Task: estimate the r2SCAN+rVV10 result for barium cadmium selenide (Ba$_{2}$CdSe$_{3}$) (#62).
Answer: unit cell volume 746.6 Å³ and number of formula units Z 4